r2SCAN+U gives Ba5Mn5O14 (Ama2) a calculated least direct gap of 1.84 eV.

hybrid DFT (HSE06) predicts that IrSbSe4 (C2/m, No. 12) has a calculated least direct gap of 1.12 eV, a calculated band gap with spin-orbit coupling of 0.95 eV and a calculated least direct gap with spin-orbit coupling of 1.11 eV.